According to PET-OMat-S (machine-learned potential), rhombohedral Co (space group R3̄m, No. 166) has a frequency of the lowest Γ-point optical mode (negative values denote imaginary frequencies) of 122.4 cm^-1.
According to r²SCAN+U, monoclinic CsCeCu₂Cl₈ (space group C2/m, No. 12) has an effective mass of electrons of 5.90 m_0.
At the r2SCAN level, beta-HfB₂O₅ (temperature: 300) shows a c-axis phonon thermal conductivity κ_ph at T = 300 K (Boltzmann transport equation, r²SCAN meta-GGA) of 13.71 W m-1 K-1 and a r2SCAN-calculated κ_ph/CLTE at T = 300 K of 3.01 MW/m.
At the r2SCAN level, monoclinic RbScCr₂O₈ (space group C2/m, No. 12) shows a static dielectric constant ε_0 of 8.9.
At the PBEsol level, tetragonal ZnAl₄Si (space group I4₁/amd, No. 141) (remark: without LO-TO splitting) shows an ω_max(Γ) of 335 cm^-1.
At the PBEsol level, orthorhombic Tl₂H₂I₃Br (space group Fmm2, No. 42) shows a bulk modulus of 16 GPa.
At the r²SCAN+rVV10 level, the TiAl (101)/SrO-terminated cubic perovskite-structured SrTiO₃ (001) interface (remark: the interface didn't stay intact; this method failed a lab check: a work of adhesion's change between two substrates) shows a work of separation of 1.32 J/m2, a work of adhesion (limited to the metal's work of cohesion) of 1.32 J/m2 and a contact angle of 111 degrees.
According to r²SCAN+rVV10, orthorhombic BaLaAgTeS₂ (space group Cmcm, No. 63) has an E_f of -1.76 eV per atom.
According to HSE12s, orthorhombic Rb₂Co₂NiS₄ (space group Fmmm, No. 69) (remark: doubtful) has a directional harmonic mean hole mass ⟨1/m_h*⟩⁻¹ of 0.943 m_0.
At the r2SCAN level, hexagonal Ba₃Ga₂Al₃ (space group P6₃/mmc, No. 194) shows an atomic volume of 28.1 Å3/atom.
At the r²SCAN+rVV10 level, tetragonal BaTiO₃ (100) covered by CsCl-type ThTe (110) shows a minimum atom–atom distance between film and substrate of 2.26 angstrom and an interface dipole potential of -1.47 eV.
At the r²SCAN+rVV10 level, K3Sr2PaTe6 (space group C2/m) shows a ⟨V_Bader⟩(K) of 22.8 Å^3, a ⟨V_Bader⟩(Sr) of 20.6 Å^3, a ⟨V_Bader⟩(Pa) of 22.4 Å^3 and a ⟨V_Bader⟩(Te) of 53.7 Å^3.
At the r²SCAN with HSE06 band edges level, a Te atom occupying a Sb lattice site (TeSb) in half-Heusler TbPtSb (remark: further charges may be stable; 4f levels left out) shows a (+/0) thermodynamic transition level above the valence band edge of 0.81 eV and a donor ionization energy (+/0) of 0.00 eV.
According to optB88-vdW, rhombohedral Sr₂AuP (space group R3m, No. 160) has an arithmetic mean of the Voigt and Reuss shear moduli of 18.14 GPa, a Hill-averaged Young's modulus of 47.07 GPa, a stiffness matrix element C11 of 61.94 GPa, a stiffness matrix element C12 of 30.19 GPa and a stiffness matrix element C13 of 25.53 GPa.
At the MACE-MPA-0+D3(BJ) (machine-learned potential) level, an isolated sheet of GeP (two layers, turned 180°, P over Ge) shows a bilayer binding energy of 0.483 J/m2.
At the r2SCAN level, YRu2P2 (space group I4/mmm) shows an electron–phonon mass-enhancement parameter λ of 0.40, a relative contribution of the three lowest phonon branches to λ of 27 %, a T_c of 0.39 K, a superconducting critical temperature T_c (anisotropic calculation) of 0.51 K, a T_c^McMillan of 0.45 K and a Tc (Allen-Dynes) of 0.46 K.
At the r2SCAN level, Na2GeTeO6 (space group P-31c) shows a slope of ω(P) for the highest-energy phonon of 5.3 cm-1/GPa, a mode Grüneisen parameter of the highest-frequency phonon of 0.62, a smallest Gruneisen parameter of phonon modes at 50 cm-1 and above of 0.51 and a modulus of volume elasticity of 85 GPa.
According to r2SCAN, MgSiO₃ post-perovskite (space group Cmcm, No. 63) has a Fröhlich polaron binding energy E_p (hole) of 466 meV and an electron Fröhlich polaron binding energy of 179 meV.
At the r²SCAN with HSE06 band edges level, an Al atom occupying a Te lattice site (AlTe) in γ-TeO₂ (in the growth that favours it most) (remark: further charges may be stable) shows a formation energy in the -1 charge state with the Fermi level at the valence band maximum of 3.64 eV, a formation energy in the -2 charge state with the Fermi level at the valence band maximum of 7.38 eV and a formation energy in the -3 charge state with the Fermi level at the valence band maximum of 10.79 eV.
At the r2SCAN level, tetragonal Ti₅Te₄ (space group I4/m, No. 87) shows a relative change in cell parameter a (%) for a relative volume change of 1% of 0.23 and a percent c-axis strain at 1% volumetric strain of 0.54.
At the r²SCAN shifted to the HSE06 gap level, monoclinic CdSnGeO₅ (space group C2/c, No. 15) shows a refractive index for 589 nm light polarised at an angle of 24° to the a-axis of 1.89, a refractive index at 589 nm at 48° to the c axis of 1.91 and an index of refraction along b at a wavelength of 589 nm of 1.94.
According to r2SCAN, orthorhombic MgZnNI (space group Pnma, No. 62) (at 600 K) has a lattice thermal conductivity of 1.4 W m-1 K-1, an isotopically pure κ_ph of 1.4 W m-1 K-1, a lattice thermal conductivity at a grain size of 100 nm of 1.3 W m-1 K-1, a lattice thermal diffusivity of 0.75 mm²/s, a ρc_v of 1.89 MJ/(m³ K) and an anharmonic phonon linewidth as a percentage of phonon frequency (weighted by heat capacity) of 6.3.
According to r²SCAN+rVV10, monoclinic C₅H₅F₃N₂O₃ (space group P2₁/c, No. 14) has a computed band-gap energy of 3.63 eV.
According to r²SCAN+rVV10, orthorhombic Ca₃SbP (space group Pnma, No. 62) has an rms atomic displacement of calcium per Cartesian direction at 0 K of 0.058 angstrom, an rms atomic displacement of antimony per Cartesian direction at 0 K of 0.045 angstrom and an rms atomic displacement of phosphorus per Cartesian direction at 0 K of 0.052 angstrom.
According to r2SCAN, orthorhombic Y₂NiSi₃ (space group Fmmm, No. 69) has an atomic volume of 18.5 Å3/atom.
According to r²SCAN+rVV10, rhombohedral Au₂BiSb₃ (space group R3̄, No. 148) has an electric field gradient V_zz at Bi of -11.8 ×10²¹ V/m², a Bi quadrupolar asymmetry parameter η_Q of 0.00, a Bi quadrupolar coupling constant C_Q (absolute value) of 120 MHz, a Bi NQR frequency ν_NQR (highest line) of 20.0 MHz, an electric field gradient V_zz at Sb of -2.11 ×10²¹ V/m² and a Sb quadrupolar asymmetry parameter η_Q of 0.77.
At the HSE06 level, a-SiMgLaOx (Si:Mg:La = 64:19:17) (remark: a learned potential made the glass) shows a computed electronic gap counting tail states of 5.776 eV.
At the Stillinger-Weber (force field) level, Cd2ZnS2Se (space group P3m1) (at 3 GPa) shows an atomic volume of 23.0 Å3/atom.
According to HSE06, AgScO2 (space group P63/mmc) has an atomic volume of 13.8 Å3/atom.
According to r²SCAN+D3(BJ), hexagonal YRu₂Cd₃ (space group P6/mmm, No. 191) (at 10 GPa) has a density of states within about 0.2 eV of the Fermi energy of 0.853 states/eV per atom.
According to r²SCAN + SOC, monoclinic AgTiF₅ (space group C2/c, No. 15) has a valence-band spin splitting of 0.00 meV, a spin-splitting parameter α of the valence band of 0.00 eV Å, an energy separation of the spin-split conduction bands of 0.00 meV and a coefficient α of the linear-in-k spin splitting in the conduction band of 0.00 eV Å.
According to PBEsol, Ca3La2 (space group R-3m) (at 2 GPa) (remark: without LO-TO splitting) has an ω_max(Γ) of 167 cm^-1.